DFT results

## CoUS3 (cobalt uranium sulfide) (Pnma)
DFT (r2SCAN) results
Co-site V_zz: -2.86 ×10²¹ V/m²
Co quadrupolar asymmetry parameter η_Q: 0.48
Co quadrupolar coupling magnitude: 29.0 MHz
highest Co NQR frequency: 6.07 MHz

## CaZn5Al2 (Immm)
DFT (r2SCAN) results
Ca-site V_zz: 0.98 ×10²¹ V/m²
Ca quadrupolar asymmetry parameter η_Q: 0.89
Ca quadrupolar coupling magnitude: 0.971 MHz
highest Ca NQR frequency: 0.190 MHz
Al-site V_zz: -1.11 ×10²¹ V/m²
Al quadrupolar asymmetry parameter η_Q: 0.69

## NpSiH (Cmcm)
DFT (r2SCAN) results
Si-site V_zz: -2.67 ×10²¹ V/m²
Si quadrupolar asymmetry parameter η_Q: 0.71
H-site V_zz: -0.17 ×10²¹ V/m²
H quadrupolar asymmetry parameter η_Q: 0.02
H quadrupolar coupling magnitude: 0.012 MHz
highest H NQR frequency: 0.009 MHz

## NiPdCu2 intermetallic (P4/mmm)
DFT (r2SCAN) results
Ni-site V_zz: -7.22 ×10²¹ V/m²
Ni quadrupolar asymmetry parameter η_Q: 0.00
Ni quadrupolar coupling magnitude: 28.3 MHz
highest Ni NQR frequency: 14.1 MHz
Pd-site V_zz: 0.50 ×10²¹ V/m²
Pd quadrupolar asymmetry parameter η_Q: 0.00

## GaRh2Se4 (Fd-3m)
DFT (r2SCAN) results
Ga-site V_zz: 0.00 ×10²¹ V/m²
Rh-site V_zz: -3.17 ×10²¹ V/m²
Rh quadrupolar asymmetry parameter η_Q: 0.00
Se-site V_zz: 12.4 ×10²¹ V/m²
Se quadrupolar asymmetry parameter η_Q: 0.00

## Be2PN3 (Cmc2_1)
DFT (r2SCAN) results
Be-site V_zz: 0.36 ×10²¹ V/m²
Be quadrupolar asymmetry parameter η_Q: 0.25
Be quadrupolar coupling magnitude: 0.454 MHz
highest Be NQR frequency: 0.229 MHz
P-site V_zz: -5.05 ×10²¹ V/m²
P quadrupolar asymmetry parameter η_Q: 0.74

## Bi2Te2Se (P2_1/m)
r2SCAN+rVV10 results
Se-site V_zz: -12.8 ×10²¹ V/m²
Se quadrupolar asymmetry parameter η_Q: 0.42

## KTlRuCl6 (potassium thallium ruthenium chloride) (C2)
r2SCAN+rVV10 results
K-site V_zz: -2.25 ×10²¹ V/m²
K quadrupolar asymmetry parameter η_Q: 0.50
K quadrupolar coupling magnitude: 3.28 MHz
highest K NQR frequency: 1.71 MHz
Tl-site V_zz: -7.23 ×10²¹ V/m²
Tl quadrupolar asymmetry parameter η_Q: 0.06

## Pb4MgTi2WO12 (I4/mmm)
DFT (r2SCAN) results
Ti-site V_zz: -0.94 ×10²¹ V/m²
Ti quadrupolar asymmetry parameter η_Q: 0.00
Ti quadrupolar coupling magnitude: 5.64 MHz
highest Ti NQR frequency: 1.21 MHz
W-site V_zz: 20.6 ×10²¹ V/m²
W quadrupolar asymmetry parameter η_Q: 0.00

## HfVCl6 (hafnium vanadium chloride) (P-31c)
r2SCAN+U+rVV10 results
Hf-site V_zz: 0.32 ×10²¹ V/m²
Hf quadrupolar asymmetry parameter η_Q: 0.00
Hf quadrupolar coupling magnitude: 26.2 MHz
highest Hf NQR frequency: 5.61 MHz
V-site V_zz: -0.26 ×10²¹ V/m²
V quadrupolar asymmetry parameter η_Q: 0.00

## KPu(SO4)2 (P-1)
r2SCAN+U results
K-site V_zz: 1.99 ×10²¹ V/m²
K quadrupolar asymmetry parameter η_Q: 0.37
K quadrupolar coupling magnitude: 2.90 MHz
highest K NQR frequency: 1.48 MHz

## HfH2S (R3m)
DFT (r2SCAN) results
Hf-site V_zz: 1.52 ×10²¹ V/m²
Hf quadrupolar asymmetry parameter η_Q: 0.00
Hf quadrupolar coupling magnitude: 124 MHz
highest Hf NQR frequency: 26.5 MHz
S-site V_zz: 3.02 ×10²¹ V/m²
S quadrupolar asymmetry parameter η_Q: 0.00

## Rb3La2PaSe6 (C2/m)
r2SCAN+rVV10 results
La-site V_zz: 4.14 ×10²¹ V/m²
La quadrupolar asymmetry parameter η_Q: 0.03
La quadrupolar coupling magnitude: 20.6 MHz
highest La NQR frequency: 4.42 MHz

## TiTa3Ga2C2 (P3m1)
DFT (r2SCAN) results
Ti-site V_zz: 1.69 ×10²¹ V/m²
Ti quadrupolar asymmetry parameter η_Q: 0.00
Ti quadrupolar coupling magnitude: 10.1 MHz
highest Ti NQR frequency: 2.16 MHz

## Sr2Cu2PuS5 (C2/m)
DFT (r2SCAN) results
Sr-site V_zz: 4.11 ×10²¹ V/m²
Sr quadrupolar asymmetry parameter η_Q: 0.06
Sr quadrupolar coupling magnitude: 30.3 MHz
highest Sr NQR frequency: 5.05 MHz
Cu-site V_zz: 2.87 ×10²¹ V/m²
Cu quadrupolar asymmetry parameter η_Q: 0.45

## NaPuGe2Br8 (P-1)
r2SCAN+U results
Na-site V_zz: 0.46 ×10²¹ V/m²
Na quadrupolar asymmetry parameter η_Q: 0.82
Na quadrupolar coupling magnitude: 1.15 MHz
highest Na NQR frequency: 0.636 MHz
Ge-site V_zz: -9.35 ×10²¹ V/m²
Ge quadrupolar asymmetry parameter η_Q: 0.33